Computed values

When AsB2 [Fddd] is calculated with r²SCAN+rVV10, the volume of the conventional unit cell is 1837 Å³, the number of formula units Z is 48 and the volume per atom is 12.76 Å³. We ran r²SCAN+rVV10 on Cu2ErScTe4 [P2/m] and found that its volume of the conventional unit cell is 212.6 Å³ and its number of formula units Z is 1.